{"formula": "intermetallic Pt4Ni", "sg": "I4/m", "xc": "PBEsol+DMFT", "electronic heat capacity coefficient γ [mJ/(mol K²)]": 26.650}
{"formula": "iron aluminum silicide Fe5Al4Si", "sg": "P4/mmm", "case": "ε_biax = -1.5% in the (110) plane", "xc": "PBEsol+DMFT", "electronic heat capacity coefficient γ [mJ/(mol K²)]": 43.20}
{"formula": "AsOPTi6", "sg": "Cm", "xc": "PBEsol+DMFT", "electronic heat capacity coefficient γ [mJ/(mol K²)]": 17.991}
{"formula": "calcium lanthanum ruthenium germanide CaLaRu4Ge4", "sg": "P4/mmm", "xc": "PBEsol+DMFT", "electronic heat capacity coefficient γ [mJ/(mol K²)]": 13.64}
{"formula": "intermetallic TaRu", "sg": "Cmmm", "xc": "PBEsol+DMFT", "electronic heat capacity coefficient γ [mJ/(mol K²)]": 4.438}
{"formula": "intermetallic Hf5Rh4Zn", "sg": "P4/mmm", "xc": "PBEsol+DMFT", "electronic heat capacity coefficient γ [mJ/(mol K²)]": 17.49}
{"formula": "intermetallic CoCu5", "sg": "P4/mmm", "xc": "PBEsol+DMFT", "electronic heat capacity coefficient γ [mJ/(mol K²)]": 31.380}
{"formula": "intermetallic RuAg4", "sg": "R-3m", "case": "cell parameters taken from RuPt4", "xc": "PBEsol+DMFT", "electronic heat capacity coefficient γ [mJ/(mol K²)]": 14.255}
{"formula": "CoGeSi", "sg": "Pnma", "case": "[010] axis strained uniaxially by -1%", "xc": "PBEsol+DMFT", "electronic heat capacity coefficient γ [mJ/(mol K²)]": 4.830}
{"formula": "intermetallic Ir3PdCu2", "sg": "P4mm", "xc": "PBEsol+DMFT", "electronic heat capacity coefficient γ [mJ/(mol K²)]": 15.150}
{"formula": "Sc3Co2PdAg3Zn3", "sg": "Imm2", "xc": "PBEsol+DMFT", "electronic heat capacity coefficient γ [mJ/(mol K²)]": 30.46}
{"formula": "niobium tungsten aluminum carbide NbW2AlC2", "sg": "P6_3/mmc", "case": "cell parameters taken from ZrW2AlC2", "xc": "PBEsol+DMFT", "electronic heat capacity coefficient γ [mJ/(mol K²)]": 7.680}
{"formula": "nickel selenide NiSe2", "sg": "P-3m1", "case": "two-dimensional structure, 2 ML", "xc": "PBEsol+DMFT", "electronic heat capacity coefficient γ [mJ/(mol K²)]": 4.728}
{"formula": "niobium sulfide NbS", "sg": "P-6m2", "case": "ε_biax = -2% in the (10-10) plane", "xc": "PBEsol+DMFT", "electronic heat capacity coefficient γ [mJ/(mol K²)]": 3.506}
{"formula": "VSn2Se6", "sg": "C2/m", "case": "+1% uniaxial strain along [010]", "xc": "PBEsol+DMFT", "electronic heat capacity coefficient γ [mJ/(mol K²)]": 32.769}
{"formula": "Co2PdNi2", "sg": "C2/m", "xc": "PBEsol+DMFT", "electronic heat capacity coefficient γ [mJ/(mol K²)]": 95.60}
{"formula": "intermetallic TiTaCo4Ni2", "sg": "Pmm2", "xc": "PBEsol+DMFT", "electronic heat capacity coefficient γ [mJ/(mol K²)]": 30.088}
{"formula": "CuOSZn", "sg": "P3m1", "xc": "PBEsol+DMFT", "electronic heat capacity coefficient γ [mJ/(mol K²)]": 3.528}
{"formula": "CN5Ti2W4", "sg": "P3m1", "xc": "PBEsol+DMFT", "electronic heat capacity coefficient γ [mJ/(mol K²)]": 14.29}
{"formula": "nickel silver selenide NiAgSe3", "sg": "C2/m", "case": "(010) facet, 11.6 Å thick", "xc": "PBEsol+DMFT", "electronic heat capacity coefficient γ [mJ/(mol K²)]": 13.845}
{"formula": "intermetallic Co3PtPd", "sg": "R3m", "xc": "PBEsol+DMFT", "electronic heat capacity coefficient γ [mJ/(mol K²)]": 121.40}
{"formula": "LuMgTi4Co6", "sg": "I4/mmm", "xc": "PBEsol+DMFT", "electronic heat capacity coefficient γ [mJ/(mol K²)]": 43.82}
{"formula": "TiFe2Sn", "sg": "P4/mmm", "case": "on the lattice of TiFe2Al", "xc": "PBEsol+DMFT", "electronic heat capacity coefficient γ [mJ/(mol K²)]": 1.064}
{"formula": "IrCo3Ag", "sg": "R3m", "xc": "PBEsol+DMFT", "electronic heat capacity coefficient γ [mJ/(mol K²)]": 63.50}
{"formula": "NiAg4Sn", "sg": "C2/m", "xc": "PBEsol+DMFT", "electronic heat capacity coefficient γ [mJ/(mol K²)]": 7.128}
{"formula": "ZrTiCu", "case": "(110) film, about 9 Å thick, with Au for the outermost Cu", "xc": "PBEsol+DMFT", "electronic heat capacity coefficient γ [mJ/(mol K²)]": 14.328}
{"formula": "TaTiW3", "sg": "I4mm", "xc": "PBEsol+DMFT", "electronic heat capacity coefficient γ [mJ/(mol K²)]": 11.150}
{"formula": "GeNbO4", "sg": "Cmmm", "case": "ε_biax = -2% in the (001) plane", "xc": "PBEsol+DMFT", "electronic heat capacity coefficient γ [mJ/(mol K²)]": 5.748}
{"formula": "Cr3Si-type Mo3Si", "xc": "PBEsol+DMFT", "electronic heat capacity coefficient γ [mJ/(mol K²)]": 5.176}
{"formula": "Ge2SiTa3V3", "sg": "P-62m", "xc": "PBEsol+DMFT", "electronic heat capacity coefficient γ [mJ/(mol K²)]": 49.932}
{"formula": "strontium nickel oxide Sr2NiO4", "sg": "I4/mmm", "xc": "PBEsol+DMFT", "electronic heat capacity coefficient γ [mJ/(mol K²)]": 2.478}
{"formula": "titanium zirconium carbide TiZr2C2", "sg": "Immm", "xc": "PBEsol+DMFT", "electronic heat capacity coefficient γ [mJ/(mol K²)]": 6.810}